First-principles data

At the r²SCAN level, AlB2-type yttrium diboride (P6/mmm, #191) (+2.4% biaxial strain in the (0001) plane) shows a softest optical mode frequency at q = 0 (negative if unstable) of 338.6 cm^-1.
At the PET-OMat-S (machine-learned potential) level, HfSnTiN3 (I4mm) shows a softest optical mode frequency at q = 0 (negative if unstable) of 92.60 cm^-1.
According to PBEsol, CdGeN2 (R-3m) has a softest optical mode frequency at q = 0 (negative if unstable) of 81.53 cm^-1, an average lattice thermal conductivity at 300 K of 7.545 W m⁻¹ K⁻¹, a phonon thermal conductivity perpendicular to the c-axis at 300 K of 8.920 W m⁻¹ K⁻¹, a lattice thermal conductivity parallel to c (300 K) of 4.796 W m⁻¹ K⁻¹ and a directionally averaged lattice thermal conductivity at 300 K without isotope scattering of 7.697 W m⁻¹ K⁻¹.
According to PBE, TiMoN2 (Imm2) has a softest optical mode frequency at q = 0 (negative if unstable) of 242.2 cm^-1.